Simulation summary

r²SCAN+U predicts that NiGeSbO6 [P-31c] has an energy above hull of 171 meV/atom, a density of 6.10 g/cm³ and a formation energy with spin-orbit coupling of -1.421 eV/atom.
r²SCAN predicts that AuGaO2 [P63/mmc] has a shear modulus of 60.2 GPa, a Young's modulus of 162 GPa, a Poisson ratio of 0.35, a density of 10.3 g/cm³, a hydrostatic bulk modulus of 173 GPa and a universal anisotropy index of 2.5.
rev-vdW-DF2 predicts that ordered Zn0.75Cd0.25S0.25Se0.25Te0.5 [Cm] has a theoretical band gap of 0.64 eV.
r²SCAN predicts that K3TlS2O8 [P-3m1] has a volume of 17.1 Å³ per atom.